Calculated properties

We ran r²SCAN on hexagonal Hf6NiAl2 (space group P-62m, #189) and found that its total spin moment per formula unit is 0.00 μB.

When MgZn2V3O8 (space group C2/m) is calculated with r²SCAN+U, the total spin moment per formula unit is 0.00 μB.

When tetragonal Ti4O5 (space group I4/m, #87) is calculated with r²SCAN+U, the total spin moment per formula unit is 0.00 μB.

We ran vdW-DF-C09 on BaRhAsO6 (space group P-31c) (remark: another spin order may be lower) and found that its total spin moment per formula unit is 1.94 μB.

We ran r²SCAN+rVV10 on demicheleite-(Cl) (BiSCl) (space group Pnma) and found that its total spin moment per formula unit is 0.00 μB.

When monoclinic CsGaSnTe4 (space group P2, #3) is calculated with r²SCAN+rVV10, the total spin moment per formula unit is 0.00 μB.

When MnFe2Co (space group P4mm) is calculated with rev-vdW-DF2 (remark: another spin order may be lower), the total spin moment per formula unit is 8.0 μB.

We ran r²SCAN on Hf3Nb2Ga3B (space group P63/mcm) and found that its total spin moment per formula unit is 0.00 μB.

We ran r²SCAN+rVV10 on tetragonal Li4SrN2 (space group I41/amd, #141) and found that its total spin moment per formula unit is 0.00 μB.

We ran r²SCAN on tetragonal ZrFeRu2C (space group P4/mmm, #123) and found that its total spin moment per formula unit is 0.00 μB.

When orthorhombic TlCa2LuO5 (space group Cmc21, #36) is calculated with r²SCAN, the total spin moment per formula unit is 0.00 μB.

We ran r²SCAN on LiGdW2O8 (space group I-4) and found that its total spin moment per formula unit is 7.00 μB.

When tetragonal YCo2F8 (space group I-42m, #121) is calculated with r²SCAN, the total spin moment per formula unit is 0.00 μB.

We ran r²SCAN+rVV10 on SbTeSe4 (space group P2/m) and found that its total spin moment per formula unit is 0.00 μB.

When L12 Pd3Fe is calculated with LDA, the total spin moment per formula unit is 4.16 μB.

We ran r²SCAN+rVV10 on tetragonal Y4TaN5 (space group I4, #79) and found that its total spin moment per formula unit is 0.00 μB.

We ran GGA-PBEsol on cubic MgZr3N4 (space group Pm-3m, #221) and found that its total spin moment per formula unit is 0.00 μB.

When tetragonal Cs2ClF2 (space group I4/mcm, #140) is calculated with r²SCAN, the total spin moment per formula unit is 0.00 μB.

When Ba2ZnAs2 (space group Ibam) is calculated with r²SCANh, the total spin moment per formula unit is 0.00 μB.

We ran r²SCAN+rVV10 on orthorhombic TiMo2NiB3 (space group Cmcm, #63) and found that its total spin moment per formula unit is 0.00 μB.

When cubic PtCo3Al4 (space group Im-3m, #229) is calculated with HSE (remark: another spin order may be lower), the total spin moment per formula unit is 3.63 μB.

When orthorhombic NiPtPd4Tl2 (space group Cmmm, #65) is calculated with r²SCAN (remark: another spin order may be lower), the total spin moment per formula unit is 1.18 μB.

When Eu2PtAu (space group Fm-3m) is calculated with GGA-PBE (remark: another spin order may be lower), the total spin moment per formula unit is 13.86 μB.

We ran r²SCAN on orthorhombic CuZrTiSe4 (space group Imma, #74) and found that its total spin moment per formula unit is 0.95 μB.